Calculated properties

Q: What does r²SCAN give for RbCd4P2Bi (R-3m)?
A: The unit cell volume (hexagonal axes) is 677.7 Å³ and the number of atoms in the cell is 24.

Task: estimate the r2SCAN-L result for Nb2TaTiGe2 (P4mm).
Answer: unit cell volume 102.6 Å³, number of atoms in the cell 6 and volume per atom 17.09 Å³